1. C<sub>25</sub>H<sub>27</sub>N<sub>3</sub>O<sub>4</sub> (P1): r2SCAN+rVV10 E<sub>hull</sub> 216 meV per atom, cohesion energy 4.91 eV atom⁻¹, ρ 1.33 g/cm³
2. sodium mercury tin telluride Na₂HgSnTe₄ (C2): r2SCAN+rVV10 E<sub>hull</sub> 44 meV per atom, cohesion energy 2.57 eV atom⁻¹, ρ 4.88 g/cm³, SOC-corrected formation energy -0.514 eV atom⁻¹
3. SrZnAsBr (R-3m): r2SCAN+rVV10 E<sub>hull</sub> 44 meV per atom, cohesion energy 3.42 eV atom⁻¹, ρ 4.74 g/cm³
4. Cs<sub>3</sub>Ce<sub>2</sub>ScTe<sub>6</sub> (C2/m): r2SCAN+rVV10 E<sub>hull</sub> 15 meV per atom, cohesion energy 4.12 eV atom⁻¹, ρ 5.17 g/cm³, SOC-corrected formation energy -1.592 eV atom⁻¹